At the r2SCAN level, Pu$_{2}$TlRb$_{3}$O$_{9}$ in P-3m1 shows a formation energy of -2.1 eV/atom. According to r2SCAN, trigonal AlPaGeO6 in P-31c has a hole mass (in the ab plane) of 2.1 m_e and a hole mass (along c) of 1.7 m_e. According to r²SCAN+rVV10, SnTe(111) covered by PdTe$_{2}$(0001) has a shortest distance across of 3.06 Å and an interface dipole of 0.561 eV. At the r²SCAN+rVV10 level, Pt3Sn(111) on WO3(001) (monoclinic tungsten trioxide structure) (remark: this method failed a lab check: a work of adhesion's change between two substrates) shows a work of separation of 0.570 J/m², a work of adhesion (at most twice the metal's surface energy) of 0.566 J/m² and a contact angle of 132 degrees. According to r²SCAN with HSE06 band edges, substitutional Al on the Si site in CaSiB$_{2}$O$_{6}$ in R-3 has a unpaired electrons (charge +2) of 1, a unpaired electrons (charge +1) of 0.00, a unpaired electrons (charge 0) of 1 and a unpaired electrons (charge -1) of 0.00. At the r2SCAN level, IrMg$_{4}$Sr in Pmma shows a formation energy of -0.3 eV/atom. At the r²SCAN + SOC level, WCoSrO$_{6}$ in C2 shows a magnetic anisotropy constant of 0.25 MJ/m³ and a magnetic anisotropy energy of 0.18 meV per magnetic atom. According to r²SCAN+rVV10, In$_{4}$Se in I4/m has a volume of 25 Å³/atom. At the r²SCAN+rVV10 level, the (0001) facet of Sn$_{2}$AgTeS$_{3}$ in R-3m (outermost layer a half-occupied layer of Sn, subsurface Te, from the bulk band edges) shows a surface ionization energy of 4.9 eV. According to r²SCAN+rVV10, AgFeS2 in I-42d has a largest spin moment on one atom of 3.473 μB. According to r²SCAN+U, NiSrF$_{4}$ in Cmc2$_{1}$ has a volume of 13 Å³/atom. At the r2SCAN level, Al$_{9}$Co$_{2}$ in P2$_{1}$/c (temperature: 600 K) shows a median free path (heat carriers) of 18 nm, a median speed (heat carriers) of 4.2 km/s and a median lifetime (heat carriers) of 3.2 ps. At the r2SCAN level, YP$_{3}$O$_{9}$ in Cc shows an electron Frohlich coupling of 2.57, an electron polaron binding of 190 meV, an electron polaron mass of 0.94 m_e, a hole Frohlich coupling of 8.87 and a mean longitudinal polar phonon of 71 meV. At the HSE06 level, Al$_{5}$RhB$_{6}$O$_{18}$ in P-3 (temperature: 300) shows a lattice thermal conductivity along c at 300 K by the Boltzmann equation in HSE06 of 22.05 W/(m K). According to r2SCAN, Pd$_{2}$Ca$_{2}$Ge in Fdd2 has a states at the Fermi level per eV per atom of its element (Ca 3d) of 0.16, a states at the Fermi level per eV per atom of its element (Pd 4d) of 0.097, a states at the Fermi level per eV per atom of its element (Ge 4s) of 0.024 and a states at the Fermi level per eV per atom of its element (Ge 4p) of 0.26. According to r²SCAN+rVV10, Bi$_{2}$SnIn$_{6}$ in C2/m has an electrons per atom (filled shells, In 5s) of 1.3, a band centre from the Fermi level (filled shells, In 5s) of -4.90 eV, an electrons per atom (filled shells, In 5p) of 1.7, a band centre from the Fermi level (filled shells, In 5p) of -3.47 eV, an electrons per atom (filled shells, Sn 5s) of 1.5 and a band centre from the Fermi level (filled shells, Sn 5s) of -6.79 eV.